DFT results

With HSE06, as a correction to r²SCAN+rVV10, we obtain for AlAsO3 (11-20) (space group R-3) a surface ionisation energy calculated with HSE06 of 7.38 eV and a surface HSE06 electron affinity of 2.29 eV.